DFT results

TiIrAuZn (P4mm) by r2SCAN -> 450 nm reflectance 51 %, 550 nm reflectance 52 %, 633 nm reflectance 56 %, 650 nm reflectance 56 %